First-principles data

PBE+U run on Gd2RuAgO6 (P2_1/c, no. 14) finished: volume of the conventional unit cell = 267.4 Å³, number of atoms in the cell = 20
HSE run on dizinc titanate (C2/m, no. 12) finished: cell volume V = 162.8 Å³, number of atoms in the cell = 14
r2SCAN+rVV10 run on Zr3GeSi (Cmmm, no. 65) finished: conventional cell volume = 379.2 Å³, number of atoms in the cell = 20
SevenNet-l3i5 (machine-learned potential) run on body-centered tetragonal zinc(II) oxide finished: cell volume (Z = 4) = 104.0 Å³
r2SCAN+rVV10 run on AgIn5Te8 (P-42m, no. 111) finished: volume of the unit cell = 488.9 Å³, number of atoms in the cell = 14
HISS run on Sc4W3S (Cmmm) finished: cell volume = 305.9 Å³, number of formula units Z = 2
HSE06+D3 run on antimony sulfide iodide (Pnma, no. 62) finished: unit-cell volume = 333.4 Å³, number of atoms in the cell = 12
r²SCAN run on Y3Cu4Ge2Si2 (Immm) finished: unit cell volume = 378.0 Å³, number of formula units Z = 2, volume per atom = 17.18 Å³
PET-OMat-S (machine-learned potential) run on Sn5Ge3 (Cm, no. 8) finished: volume of the conventional unit cell = 507.3 Å³, number of formula units Z = 2
r2SCAN+rVV10 run on Mg6Ti2NbPb3 (C2/m, no. 12) finished: cell volume (Z = 2) = 486.4 Å³
r²SCAN run on NaInSe2 (R-3m, no. 166) finished: unit-cell volume (hexagonal axes, Z = 3) = 289.0 Å³
MS1 run on Mg4SnS5 (Immm, no. 71) finished: conventional cell volume (20 atoms) = 384.5 Å³
r2SCAN+U+rVV10 run on NaTl2MoCl6 (R-3m) finished: cell volume (hexagonal axes, 60 atoms) = 1628 Å³, volume per atom = 27.13 Å³
PET-OMat-S (machine-learned potential) run on Mg6RuS6O2 (I4/mmm, no. 139) finished: unit cell volume = 511.7 Å³, number of atoms in the cell = 30
SevenNet-0 (machine-learned potential) run on Ba2SrSn3O9 (P4/mmm, no. 123) finished: cell volume = 216.3 Å³, number of formula units Z = 1, volume per atom = 14.42 Å³
r²SCAN run on BaCa2NP (P4/mmm, no. 123) finished: unit-cell volume (Z = 1) = 123.3 Å³, volume per atom = 24.65 Å³
r²SCAN run on GdLu3S6 (P2_1/m, no. 11) finished: cell volume = 444.0 Å³, number of atoms in the cell = 20
r2SCAN+rVV10 run on Cu2NiWS6 (P21) finished: cell volume (20 atoms) = 402.6 Å³, volume per atom = 20.13 Å³
LDA run on CaIrAl4Si2 (P4/mmm, no. 123) finished: unit-cell volume (8 atoms) = 139.3 Å³
HSE run on CsMnBr3 (P63/mmc) (remark: not the ground state) finished: cell volume V (10 atoms) = 346.1 Å³, volume per atom = 34.61 Å³
MACE-MPA-0 (machine-learned potential) run on TiNbCo4 (R-3m, no. 166) finished: volume of the conventional unit cell (hexagonal axes, Z = 6) = 454.3 Å³, volume per atom = 12.62 Å³
GGA-PBE run on TiIrO4 (Cmmm, no. 65) finished: unit-cell volume (12 atoms) = 129.8 Å³, volume per atom = 10.81 Å³
rigid-ion Morse (force field) run on Ba2ZrTiO6 (Amm2, no. 38) (remark: doubtful) finished: unit cell volume = 277.0 Å³, number of atoms in the cell = 20
r2SCAN+D3(BJ) run on Si2H8NO2P (P21/c) (remark: doubtful: it relaxed to a cell whose proportions differ from the given one's by over 8%) finished: cell volume V (56 atoms) = 637.3 Å³
r²SCAN run on ScHfGaGe3 (Amm2, no. 38) finished: unit-cell volume = 215.0 Å³, number of formula units Z = 2, volume per atom = 17.92 Å³
LDA run on K3NaN4Cl2 (Cm) finished: volume of the unit cell (20 atoms) = 394.0 Å³, volume per atom = 19.70 Å³
r²SCAN run on GdFe3B2 (P6/mmm, no. 191) finished: conventional cell volume = 69.66 Å³, number of atoms in the cell = 6, volume per atom = 11.61 Å³
PET-OMat-S+D3(BJ) (machine-learned potential) run on C28H30O2S2 (P-1, no. 2) finished: unit cell volume = 570.5 Å³, number of formula units Z = 1
r²SCAN run on BeTiN2 (Pnma, no. 62) finished: unit cell volume (Z = 4) = 142.9 Å³
r2SCAN+U run on CaV7O8 (C2/m, no. 12) finished: cell volume = 671.4 Å³, number of formula units Z = 4
r2SCAN+rVV10 run on Cs3ZnCl5 (P2221) finished: unit cell volume (18 atoms) = 566.8 Å³, volume per atom = 31.49 Å³
r2SCAN+rVV10 run on La2Te5 (Cmcm) finished: volume of the conventional unit cell (28 atoms) = 899.1 Å³